Simulation summary

formula & space group & functional & remark & result \\
\hline
ordered NiGe$_{0.5}$Si$_{0.5}$ & P2$_{1}$/m, no. 11 & PBEsol & - & unit cell volume (8 atoms) 99.81 Å³ \\
Co2AgSn & Fm-3m & RPBE & not the ground state & unit cell volume 244.5 Å³; number of formula units Z 4 \\
Ru$_{2}$NiAl$_{3}$ & P4/mmm, no. 123 & r2SCAN & - & unit cell volume 76.95 Å³; number of atoms in the cell 6 \\
Cs$_{2}$KCeI$_{6}$ & I4/m, no. 87 & r²SCAN+U & - & unit cell volume (20 atoms) 1039 Å³; volume per atom 51.95 Å³ \\
ErYInCd & F$\bar{4}$3m, no. 216 & PBEsol & - & unit cell volume 406.9 Å³; number of formula units Z 4 \\
ordered Mg$_{0.5}$Hg$_{0.5}$Te & P3m1, no. 156 & TM & - & unit cell volume 135.8 Å³; number of atoms in the cell 4; volume per atom 33.95 Å³ \\
ZrNi3As2 & C2/m & r²SCAN+rVV10 & - & unit cell volume 494.6 Å³; number of formula units Z 6 \\
Li$_{2}$AgAl$_{2}$ & R$\bar{3}$m, no. 166 & r2SCAN & - & unit cell volume (hexagonal axes, 15 atoms) 227.8 Å³; volume per atom 15.19 Å³ \\